DFT results

When ZrNF (zirconium nitride fluoride) (Pmmn, No. 59) is calculated with rev-vdW-DF2, the magnetic moment per formula unit is 0.00 μB.
We ran PBEsol+SOC on La2O3-type uranium sesquinitride and found that its magnetic moment per formula unit is 2.49 μB.
We ran r2SCAN+U on LiMg14Ni4TcO20 (P21/m) (remark: the magnetic order is undecided) and found that its magnetic moment per formula unit is 2.0 μB.
When Sr6HgRe12O48 (P222) is calculated with r2SCAN, the magnetic moment per formula unit is 0.00 μB.
We ran r2SCAN on C14 HfAl2 (P63/mmc) and found that its magnetic moment per formula unit is 0.00 μB.
We ran r2SCAN+rVV10 on Mg4P2IBr (I-42m) and found that its magnetic moment per formula unit is 0.00 μB.
We ran PBEsol on Fe3NiC (Pm-3m, No. 221) (remark: doubtful; another spin order may be lower) and found that its magnetic moment per formula unit is 6.15 μB.
When Mn2IrCo (C2/m, No. 12) is calculated with PBEsol (remark: not the ground state), the magnetic moment per formula unit is 0.89 μB.
We ran r2SCAN on TaW2N3 (P3_121, No. 152) and found that its magnetic moment per formula unit is 0.00 μB.
When Ca3Cu3Ga8 (Immm) is calculated with r2SCAN, the magnetic moment per formula unit is 0.00 μB.
We ran r2SCAN+U on AlTiO3 (Cc, No. 9) and found that its magnetic moment per formula unit is 1.0 μB.
When TlBi3O4Br2 (Amm2, No. 38) is calculated with r2SCAN, the magnetic moment per formula unit is 0.00 μB.